Simulation summary

Mn3Fe2Pt3Ni4 (Pm) | PBEsol (remark: not the ground state) | cell volume: 145.7 Å³ | number of atoms in the cell: 12 | volume per atom: 12.15 Å³
Al2FeMn (Fm-3m, cubic) | optPBE-vdW | volume of the conventional unit cell (Z = 4): 199.1 Å³
zircon-type O4VY | LDA | volume of the conventional unit cell (Z = 4): 303.1 Å³
BaSrCa2Se8 (P422) | PBEsol | unit cell volume: 312.2 Å³ | number of atoms in the cell: 12 | volume per atom: 26.02 Å³
VTi2W3 (P4/mmm) | r2SCAN | unit cell volume (Z = 1): 92.35 Å³
IrNi (I41/amd, tetragonal) | PBEsol | conventional cell volume: 97.95 Å³ | number of formula units Z: 4
C5GeSi5Sn (P3m1, trigonal) | PBEsol | unit-cell volume (12 atoms): 150.5 Å³
alpha-CW | PET-MAD-S 1.6 (machine-learned potential) | unit cell volume: 21.07 Å³ | number of atoms in the cell: 2 | volume per atom: 10.53 Å³